Computed values

| formula | space group | system | theory | result |
|---|---|---|---|---|
| Ti₂V₂C₃(001) | C2/m | 9.9 Å thick | PBEsol+DMFT | electronic heat capacity coefficient 19.663 mJ/(mol K²) |
| Y₂Co₂Al | Cmmm | - | r2SCAN | energy above the hull (EAH) 34 meV per atom; cohesive energy (E_coh) 4.50 eV/atom; total density of states (TDOS) at EF 0.46 per eV per atom; bare linear specific-heat coefficient γb 5.45 mJ/(mol K²); ρ_calc 5.38 g/cm³ |
| LaYPdCu | F4̄3m | - | r2SCAN | energy above the hull (EAH) 82 meV per atom; cohesive energy (E_coh) 4.48 eV/atom; total density of states (TDOS) at EF 0.75 per eV per atom; bare linear specific-heat coefficient γb 7.04 mJ/(mol K²); ρ_calc 7.20 g/cm³ |
| Cu₅Ga | C2/m | - | r2SCAN | energy above the hull (EAH) 7 meV per atom; cohesive energy (E_coh) 3.79 eV/atom; total density of states (TDOS) at EF 0.29 per eV per atom; bare linear specific-heat coefficient γb 4.08 mJ/(mol K²); ρ_calc 9.00 g/cm³ |
| ZrNiPt₂ | P4/mmm | - | r2SCAN | energy above the hull (EAH) 24 meV per atom; cohesive energy (E_coh) 6.34 eV/atom; total density of states (TDOS) at EF 0.18 per eV per atom; bare linear specific-heat coefficient γb 1.72 mJ/(mol K²); ρ_calc 14.72 g/cm³; E_form (SOC) -0.894 eV/atom |
| Mg₈NiIr₂ | C2/m | - | r2SCAN | energy above the hull (EAH) 72 meV per atom; cohesive energy (E_coh) 3.18 eV/atom; total density of states (TDOS) at EF 0.46 per eV per atom; bare linear specific-heat coefficient γb 11.8 mJ/(mol K²); ρ_calc 5.52 g/cm³; E_form (SOC) -0.204 eV/atom |
| Mg₃CdO₄ | Pmn2₁ | - | r2SCAN | volume V at T = 300 K 12.93 Å3/atom; ρ(300 K) 4.00 g/cm³; B_static 120 GPa; K(T = 0 K) 116 GPa; K(T = 300 K) 116 GPa; heat capacity at constant pressure (T = 300 K) 152.8 J/(mol K) |
| Pd6AlIn | Fm-3m | - | PBEsol+DMFT | electronic heat capacity coefficient 11.168 mJ/(mol K²) |
| Ba₃TiAs₃ | Cmce | - | r²SCAN+rVV10 | energy above the hull (EAH) 35 meV per atom; cohesive energy (E_coh) 4.26 eV/atom; total density of states (TDOS) at EF 0.37 per eV per atom; bare linear specific-heat coefficient γb 6.09 mJ/(mol K²); ρ_calc 4.96 g/cm³ |
| ZrNi5Pt3 | Imm2 | - | PBEsol+DMFT | electronic heat capacity coefficient 62.910 mJ/(mol K²) |
| corundum-type Ti₂O₃(112̄0) | R3̄c | 7.6 Å thick | PBEsol+DMFT | electronic heat capacity coefficient 3.235 mJ/(mol K²) |
| YNi₆P₄ | P6̄m2 | - | r2SCAN | energy above the hull (EAH) 72 meV per atom; cohesive energy (E_coh) 4.86 eV/atom; total density of states (TDOS) at EF 0.37 per eV per atom; bare linear specific-heat coefficient γb 9.5 mJ/(mol K²); ρ_calc 6.99 g/cm³ |
| Ta₄NbB₆ | Cmmm | - | r2SCAN | energy above the hull (EAH) 0.0 meV per atom; cohesive energy (E_coh) 7.71 eV/atom; total density of states (TDOS) at EF 0.23 per eV per atom; bare linear specific-heat coefficient γb 6.1 mJ/(mol K²); ρ_calc 12.47 g/cm³; E_form (SOC) -0.861 eV/atom |
| Ca₂RuCu₃Ga₄ | P4̄m2 | - | r2SCAN | energy above the hull (EAH) 23 meV per atom; cohesive energy (E_coh) 3.71 eV/atom; total density of states (TDOS) at EF 0.37 per eV per atom; bare linear specific-heat coefficient γb 8.7 mJ/(mol K²); ρ_calc 6.22 g/cm³ |
| Sc₂Te | Pnma | - | r2SCAN | energy above the hull (EAH) 0.0 meV per atom; cohesive energy (E_coh) 4.37 eV/atom; total density of states (TDOS) at EF 0.80 per eV per atom; bare linear specific-heat coefficient γb 5.67 mJ/(mol K²); ρ_calc 5.08 g/cm³; E_form (SOC) -0.917 eV/atom |
| Sr₃SbSe₄ | I4/mmm | - | r²SCAN+rVV10 | energy above the hull (EAH) 102 meV per atom; cohesive energy (E_coh) 4.18 eV/atom; total density of states (TDOS) at EF 0.11 per eV per atom; bare linear specific-heat coefficient γb 2.08 mJ/(mol K²); ρ_calc 4.92 g/cm³; E_form (SOC) -1.752 eV/atom |